First-principles data

1. ZnMn2CrO6 [P1]: r2SCAN+U chromium site moment 2.35 μ_B
2. GeK$_3$S$_8$U$_3$ [R$\bar{3}$m]: r2SCAN+rVV10 uranium site moment 2.14 μ_B
3. Al$_3$EuO$_7$Sr [Cmm2]: DFT (r2SCAN) europium site moment 5.97 μ_B
4. CuMn3I8 [C2/m]: r2SCAN+U+rVV10 copper site moment -0.35 μ_B
5. Cs$_2$F$_{12}$Pu$_3$Rb [R$\bar{3}$m]: DFT (r2SCAN) plutonium site moment 4.30 μ_B
6. AsGa$_2$MnO$_8$ [Cmmm]: r2SCAN+U manganese site moment 2.53 μ_B
7. F$_8$Hg$_2$LiSr [P$\bar{1}$]: DFT (r2SCAN) mercury site moment 0.16 μ_B
8. As$_2$GeY$_4$ [I$\bar{4}$2d]: DFT (r2SCAN) yttrium site moment 0.20 μ_B, germanium site moment -0.05 μ_B
9. C$_{20}$H$_{20}$N$_2$NiO$_{10}$ [P$\bar{1}$]: r2SCAN+rVV10 nickel site moment 1.67 μ_B
10. Mn4Fe2SnSi [P-4m2]: DFT (r2SCAN) tin site moment 0.05 μ_B
11. CoS$_8$Zr$_4$ [C2/m]: DFT (r2SCAN) cobalt site moment 1.86 μ_B
12. MnRhV$_6$ [Amm2]: DFT (r2SCAN) manganese site moment 1.37 μ_B, rhodium site moment 0.10 μ_B
13. Np$_2$PdRbSe$_4$ [Cmcm]: r2SCAN+rVV10 palladium site moment -0.17 μ_B, neptunium site moment 3.54 μ_B
14. LiCu2BP2O8(OH)2 [C2/c]: r2SCAN+U copper site moment 0.75 μ_B
15. Co$_8$GeSc$_3$ [R3m]: DFT (r2SCAN) germanium site moment 0.09 μ_B
16. AsBiNSr$_4$ [Cmcm]: r2SCAN+rVV10 nitrogen site moment 0.36 μ_B